{"compound": "Ag3CuHf4Mg4Zn4", "space_group": "P-43m, cubic", "method": "PET-OMat-S (machine-learned potential)", "unit cell volume [Å³]": 285.8, "number of atoms in the cell": 16}